Computed values

r2SCAN meta-GGA gives La3AcRu [C2/m] a closest La–Ru contact distance of 2.61 Å and a closest Ac–Ru contact distance of 2.95 Å.
r2SCAN meta-GGA gives RhSr5 [Pnma] a closest Sr–Rh contact distance of 3.01 Å.
r2SCAN meta-GGA gives B2 sodium chloride [Pm-3m] a closest Na–Cl contact distance of 3.00 Å.
r2SCAN meta-GGA gives AuRhTi2 [P4/mmm] a closest Ti–Rh contact distance of 2.68 Å and a closest Ti–Au contact distance of 2.87 Å.
r2SCAN+rVV10 gives Br7Sc3Se [P3m1] a closest Sc–Se contact distance of 2.60 Å and a closest Sc–Br contact distance of 2.65 Å.
r2SCAN+U predicts that Bi3LaMn8O20 [Pm] has a closest Mn–O contact distance of 1.86 Å, a closest Bi–O contact distance of 2.26 Å and a closest La–O contact distance of 2.42 Å.
r2SCAN meta-GGA gives CuLa2S5Sc [Cmc21] a closest Cu–S contact distance of 2.27 Å, a closest Sc–S contact distance of 2.48 Å and a closest La–S contact distance of 2.88 Å.
r2SCAN meta-GGA gives Zr3Ti4 [P63/m] a distance between nearest titanium atoms of 2.89 Å and a closest Zr–Ti contact distance of 2.98 Å.
r2SCAN+rVV10 predicts that CrRbTe2 [R3m] has a closest Cr–Te contact distance of 2.79 Å and a closest Rb–Te contact distance of 3.58 Å.
r2SCAN meta-GGA predicts that Cr3RuZr2 [Cmcm] has a distance between nearest chromium atoms of 2.43 Å, a closest Cr–Ru contact distance of 2.61 Å and a closest Zr–Ru contact distance of 2.84 Å.
r2SCAN meta-GGA gives MnNiRbS3 [P21/m] a closest Ni–S contact distance of 2.22 Å, a closest Mn–S contact distance of 2.37 Å and a closest Rb–S contact distance of 3.25 Å.
r2SCAN meta-GGA predicts that Ba4Cu7La2O15 [Cmmm] has a closest Cu–O contact distance of 1.81 Å, a closest La–O contact distance of 2.50 Å and a closest Ba–O contact distance of 2.77 Å.
r2SCAN meta-GGA predicts that Au6Mg5Zr [Immm] has a closest Mg–Au contact distance of 2.84 Å and a closest Zr–Au contact distance of 2.86 Å.
r2SCAN+rVV10 gives CrS4Sb [C2/m] a closest Cr–S contact distance of 2.41 Å and a closest Sb–S contact distance of 2.47 Å.
r2SCAN meta-GGA predicts that ThIr2Zn2 [P4/mmm] has a closest Ir–Zn contact distance of 2.56 Å and a closest Th–Ir contact distance of 3.10 Å.
r2SCAN meta-GGA predicts that AlIr2Zn [Fm-3m] has a closest Ir–Al contact distance of 2.59 Å and a closest Ir–Zn contact distance of 2.59 Å.
r2SCAN+U predicts that NiPtO4 [Cmmm] has a closest Pt–O contact distance of 1.91 Å and a closest Ni–O contact distance of 1.96 Å.
r2SCAN meta-GGA predicts that MoV2W [F-43m] has a closest V–Mo contact distance of 2.66 Å, a distance between nearest vanadium atoms of 2.66 Å and a closest V–W contact distance of 2.66 Å.
r2SCAN meta-GGA predicts that Al2GeO [I-42d] has a closest Al–O contact distance of 1.96 Å and a closest Al–Ge contact distance of 2.44 Å.
r2SCAN meta-GGA gives Ir3Ru5 [Pmm2] a distance between nearest ruthenium atoms of 2.64 Å, a closest Ru–Ir contact distance of 2.66 Å and a distance between nearest iridium atoms of 2.67 Å.
r2SCAN+U predicts that CoMnO3 [C2/m] has a closest Mn–O contact distance of 1.81 Å and a closest Co–O contact distance of 1.92 Å.
r2SCAN meta-GGA predicts that PaPdSi [P3m1] has a closest Pd–Si contact distance of 2.44 Å and a closest Pa–Pd contact distance of 3.02 Å.
r2SCAN meta-GGA predicts that Cu2In [Fd-3m] has a distance between nearest copper atoms of 2.49 Å and a closest Cu–In contact distance of 2.92 Å.
r2SCAN meta-GGA predicts that CaIr6Al12 [R-3m] has a closest Ir–Al contact distance of 2.48 Å and a closest Ca–Al contact distance of 3.28 Å.